Calculated properties

Formula	Space group	Theory	Result
La2SbTe	R-3m	r2SCAN+rVV10	unit cell volume (hexagonal axes) 411.7 Å³; number of atoms in the cell 12; volume per atom 34.31 Å³
ZrGeO4	I41/a	GGA-PBE	conventional cell volume 260.5 Å³; number of atoms in the cell 24
Ti2MoAlC2	P3m1	MACE-MPA-0 (machine-learned potential)	unit cell volume 150.0 Å³; number of atoms in the cell 12
zinc oxide (ZnO)	-	MACE-MPA-0 (machine-learned potential)	unit cell volume 49.66 Å³; number of atoms in the cell 4
anticotunnite magnesium germanide	-	GGA-PBEsol	volume of the unit cell 238.7 Å³; number of formula units Z 4
V2TaNbO8	Pmm2	MACE-MPA-0 (machine-learned potential)	unit cell volume 226.4 Å³; number of formula units Z 1
Na7Pr16MnRu7SiO48	P-1	r2SCAN+U	volume of the conventional unit cell (80 atoms) 1029 Å³; volume per atom 12.86 Å³
CsTaTe3	P63/mmc	r²SCAN	unit cell volume 373.7 Å³; number of atoms in the cell 10; volume per atom 37.37 Å³
Na2AuSb	Cmcm	r²SCAN	unit cell volume (Z = 4) 411.0 Å³
ScAlSiO5	P-1	r2SCAN+rVV10	unit-cell volume (32 atoms) 330.6 Å³; volume per atom 10.33 Å³
thorium dichloride (ThCl2)	P63/mmc	HSE06+D3	unit-cell volume (Z = 2) 158.3 Å³
Ba2GaSn	Amm2	GGA-PBEsol	unit-cell volume 289.3 Å³; number of formula units Z 2
CaIn2Se4	I422	r²SCAN	cell volume (14 atoms) 391.9 Å³
ordered Hf0.5Ti0.5O2	Pca21	r²SCAN	conventional cell volume 259.7 Å³; number of atoms in the cell 24
Ba2ZnP2	Ibam	r²SCAN	unit-cell volume 573.6 Å³; number of atoms in the cell 20
Sc12C5S7	C2/m	r²SCAN	conventional cell volume 750.7 Å³; number of atoms in the cell 48; volume per atom 15.64 Å³
Bi2SiO5	Cmc21	HSE	unit-cell volume 451.2 Å³; number of atoms in the cell 32
BiCu3O4	P21/m	r2SCAN+rVV10	volume of the unit cell (Z = 2) 196.2 Å³; volume per atom 12.26 Å³
Sc3Ru2Co	Cmmm	r²SCAN	cell volume V (Z = 2) 190.2 Å³
Ni2CuZn	Fm-3m	r²SCAN	unit cell volume 179.0 Å³; number of formula units Z 4
germanium carbide (GeC)	R3m	PET-OMAD-S (machine-learned potential)	unit cell volume (hexagonal axes) 2069 Å³; number of atoms in the cell 174
Ta2NbAsSb2	Amm2	PET-OMAD-S (machine-learned potential)	conventional cell volume (Z = 2) 233.7 Å³
ordered Rb0.75K0.25Na0.5Li0.5Te	Fmm2	HSE	cell volume 1666 Å³; number of atoms in the cell 48
chalcopyrite lithium thioindate	I-42d	r²SCAN	unit cell volume 365.9 Å³; number of atoms in the cell 16; volume per atom 22.87 Å³